First-principles data

SrAu₂ThO₄ in C2/m, monoclinic
functional: a fit to the RPA's screening (on r2SCAN's bands)
range-separation parameter μ: 1.31 Å⁻¹

Cs₂SrH₄ in I4/mmm, tetragonal
functional: a fit to the RPA's screening (on r2SCAN's bands)
range-separation parameter μ: 1.14 Å⁻¹

rhombohedral BaTiO₃ in R3m, rhombohedral
functional: a fit to the RPA's screening (on r2SCAN's bands)
range-separation parameter μ: 1.44 Å⁻¹

Li₂In₂GeSe₆ in Cc, monoclinic
functional: a fit to the RPA's screening (on r2SCAN's bands)
range-separation parameter μ: 1.16 Å⁻¹

cubic Na₃SbSe₄
functional: a fit to the RPA's screening (on r2SCAN's bands)
range-separation parameter μ: 1.14 Å⁻¹

zinc-blende AlAs
functional: a fit to the RPA's screening (on r2SCAN's bands)
range-separation parameter μ: 1.17 Å⁻¹

BaPb(CO₃)₂ in Pm, monoclinic
functional: a fit to the RPA's screening (on r2SCAN's bands)
range-separation parameter μ: 1.38 Å⁻¹

CdZnSeS in P3m1
functional: a fit to the RPA's screening (on r2SCAN's bands)
range-separation parameter μ: 1.23 Å⁻¹

Sr₃Ga₂P₄ in Pnnm, orthorhombic
functional: a fit to the RPA's screening (on r2SCAN's bands)
range-separation parameter μ: 1.20 Å⁻¹